Simulation summary

Crystal & Space group & Case & Method & Remark & Result \\
\hline
hexagonal Li$_2$O$_2$ & P6$_3$/mmc, #194 & - & HSE06 & - & electronic permittivity 2.73; refractive index 1.65; birefringence 0.271; reflectance below the gap 0.060; electronic polarisability 2.78 Å³ per formula unit \\
Cs3AgMn2Cl9 & P-3m1 & - & HSE06 & - & computed gap of one spin 5.27 eV \\
orthorhombic AgCsF$_5$ & Immm, #71 & - & r2SCAN & - & nearest neighbours (Ag–F) 1.91 Å; nearest neighbours (Cs–F) 3.21 Å \\
orthorhombic Pd$_2$Ni$_2$La$_3$Ge$_4$ & Immm, #71 & - & r2SCAN & - & formation energy -0.9 eV per atom \\
cubic Al$_3$InSb$_4$ & P$\bar{4}$3m, #215 & interstitial aluminum (Al$_{i}$) & r2SCAN+rVV10 with HSE06 band edges & further charges may be stable & transition level above valence band (+3/+2) 0.08 eV; transition level below conduction band (+3/+2) 1.43 eV; transition level above valence band (+2/+1) 0.34 eV; transition level below conduction band (+2/+1) 1.16 eV; transition level above valence band (+1/0) 1.48 eV; transition level below conduction band (+1/0) 0.03 eV \\
orthorhombic RhPd$_2$Ge & Fmmm, #69 & - & r2SCAN & - & width of hyperbolic range 0.00 eV; mean interband ε2 from 800 to 2500 nm 40 \\
cubic Mn$_7$PbO$_{12}$ & - & - & r2SCAN+U & - & interband ε2 (3 eV) 2.2; interband ε2 (5 eV) 7.7 \\
monoclinic PbSnTi$_2$Ta$_4$ & C2, #5 & - & BEEF-vdW & doubtful: it includes the strain energy of another functional's geometry & energy of mixing from Ti6SnPb and Ta6SnPb in the F4132 structure 14.85 meV/atom \\
trigonal PtPdMnO$_6$ & P312, #149 & - & PBEsol+SOC & doubtful: it includes the strain energy of another functional's geometry & energy of mixing from MnPd2O6 and MnPt2O6 in the P-31m structure -4.536 meV/atom \\
tetragonal Cr$_8$MoVNb$_2$ & P$\bar{4}$m2, #115 & - & r2SCAN & - & volume 13 Å³ per atom \\
MgPd3Au2 & Cmmm & - & r2SCAN & - & formation energy -0.4 eV per atom \\
Sc3MgZn & Cmcm & - & r2SCAN & - & resistivity times mean free path along worst axis 40.4 ×10⁻¹⁶ Ω m²; spin polarisation of current -2 % \\
CsLiMnTe2 & I-4m2 & -0.8% biaxial strain in the (001) plane & LDA+U+SOC & not the ground state & magnetic moment 1.0 μB per atom \\
Co2ZrAl & Fm-3m & - & r2SCAN & without LO-TO splitting & highest zone-center phonon 318 cm⁻¹ \\
KLi2AsBr6 & R-3 & - & HSE06 & - & computed smallest direct gap 4.049 eV \\
orthorhombic perovskite TiBaO$_3$ & - & 1s core orbital of oxygen & HSE06 & - & binding energy from the valence band top 526.25 eV \\
a-TiO$_2$-Ta$_2$O$_5$-Al$_2$O$_3$ (19.6 mol% Ta$_2$O$_5$ and 11.1 mol% Al$_2$O$_3$, balance TiO$_2$) & - & - & r2SCAN+rVV10 & a learned potential made the glass; this method failed its lab check; its conductivities tend to be low & Allen-Feldman thermal conductivity (600 K) 1.09 W/(m K) \\
trigonal PtFe$_8$Ti$_3$ & P3m1, #156 & - & r2SCAN & - & plasma frequency 2.30 eV; rms Fermi velocity 1.87 ×10⁵ m/s; resistivity times mean free path 20.6 ×10⁻¹⁶ Ω m²; lowest plasma frequency 2.25 eV; highest plasma frequency 2.32 eV; resistivity times mean free path along best axis 20.0 ×10⁻¹⁶ Ω m² \\
orthorhombic InCdCsF$_6$ & Imma, #74 & - & r2SCAN & - & mean Bader basin volume (Cs) 42.7 Å³; mean Bader basin volume (Cd) 14.5 Å³; mean Bader basin volume (In) 11.1 Å³; mean Bader basin volume (F) 17.2 Å³ \\
interface between Ir (111) and C (111) (diamond structure) & - & - & r2SCAN+rVV10 & this method failed its lab check & work of separation 2.47 J/m²; work of adhesion (at most twice the metal's surface energy) 2.47 J/m²; contact angle 99 degrees \\
Ta2Nb2AsN3 & Pmm2 & +0.8% biaxial strain in the (001) plane & MACE-MPA-0 (machine-learned potential) & doubtful: it relaxed to a cell whose proportions differ from the given one's by over 8% & energy relative to the unstrained cell 1.858 meV/atom; mean in-plane stress, positive in tension 2.883 GPa \\
Fm$\bar{3}$m Al (100) deposited on P6$_2$22 CrSi$_2$ (10$\bar{1}$0) & - & - & r2SCAN+rVV10 & - & shortest distance across 2.43 Å \\
cubic Ru$_2$Sb$_2$O$_7$ & Fd$\bar{3}$m, #227 & - & r2SCAN & - & elastic constant (C11) 342 GPa; elastic constant (C12) 99.7 GPa; elastic constant (C44) 115 GPa \\
orthorhombic AuCa(110) & Cmcm, #63 & outermost layer Au, subsurface Ca & r2SCAN & - & tensile surface stress averaged over directions 0.5 N/m \\